triclinic vanadium(IV) carbonate (P-1, No. 2) by r²SCAN+U+rVV10 shifted to the HSE06 gap → direct absorption onset at α = 1 μm⁻¹ 2.92 eV, calculated blueshift of the absorption onset from the bandgap 0.25 eV, direct absorption onset at α = 10 μm⁻¹ 3.67 eV, direct absorption coefficient at 589 nm 0.00 per μm, theoretical maximum power conversion efficiency of a 0.5 μm thick solar cell from direct absorption 3.7 %
tetragonal CaMg14Zr (P4/mmm, No. 123) by r2SCAN → EFG V_zz (Ca) 0.26 ×10²¹ V/m², (V_xx − V_yy)/V_zz at the Ca site 0.00, magnitude of e²qQ/h at the Ca site 0.259 MHz, maximum calcium nuclear quadrupole resonance (NQR) frequency 0.056 MHz, EFG V_zz (Zr) -0.71 ×10²¹ V/m², (V_xx − V_yy)/V_zz at the Zr site 0.00
monoclinic Au2InSn2 (P21/m, No. 11) by r2SCAN → modulus of rigidity (G) 12.9 GPa, E 36.1 GPa, negative ratio of transverse to axial strain 0.41, theoretical density 10.5 g/cm³, B 60.7 GPa, A_U 3.0
hexagonal BaAgSb (P63/mmc, No. 194), Ag-site vacancy (V_Ag) by r²SCAN+rVV10 with HSE06 band edges → acceptor ionization energy (1-/0) 0.01 eV, (1-/0) CTL below the CBM 0.50 eV
monoclinic potassium pentafluoroantimonate(III) (P21/c, No. 14) by r2SCAN → EFG V_zz (Sb) -29.9 ×10²¹ V/m², (V_xx − V_yy)/V_zz at the Sb site 0.11, magnitude of e²qQ/h at the Sb site 393 MHz, maximum antimony nuclear quadrupole resonance (NQR) frequency 117 MHz
Co2PdPtMn8 (C2/m) by MACE-MPA-0 (machine-learned potential) → formation enthalpy 0.00 eV per atom
Tl3CdBr6 (P21/c) by r²SCAN+rVV10 → occupation n_6s per Tl atom 1.8, Tl 6s-band center vs. E_F (occupied states) -4.16 eV, occupation n_6p per Tl atom 0.9, occupation n_4d per Cd atom 10, Cd 4d-band center vs. E_F (occupied states) -8.24 eV, occupation n_4p per Br atom 5.4
orthorhombic disilicon dinitride oxide, Co_i diffusion, neutral charge state, unpaired electrons: 1 by HSE06 → [0 0 1] migration barrier 0.53 eV
cubic LuAl (Pm-3m, No. 221), -0.8% uniaxial strain parallel to [001] by SCAN+rVV10 → calculated bandgap energy 0.00 eV
tetragonal K2AgSnBr6 (I4/m, No. 87) by r²SCAN+rVV10 → ε_2^inter(3 eV) 1.4, ε_2^inter(5 eV) 3.9
orthorhombic FeRhIrPt (Pmmm, No. 47) by r2SCAN → formation enthalpy -0.17 eV per atom
C54 titanium disilicide (Fddd, No. 70), Rh-on-Ti substitution (Rh_Ti), doped with 6.25% rhodium by r²SCAN+SOC → average DOS within approximately ±0.4 eV of the Fermi level 0.318 states/eV per atom
Mg (0001) on an Ir (111) substrate by r²SCAN+rVV10 → separation work 3.52 J/m^2, minimum distance across the interface d_min 2.54 Å, contact potential V_c -1.77 eV
orthorhombic CaMgAu (Pnma, No. 62) by r2SCAN (remark: without LO-TO splitting) → maximum zone-center phonon frequency (no LO-TO splitting) 242 cm^-1
triclinic BaAg2SnSe3S (P1, No. 1) by r²SCAN+SOC → spin-splitting energy ΔE (VB) 0.00 meV, CB spin splitting 0.00 meV, conduction band spin splitting parameter α_c 0.11 eV Å
trigonal KTlS (P3m1, No. 156) by PET-OMat-S (machine-learned potential) → mean atomic volume 33.9 Å^3/atom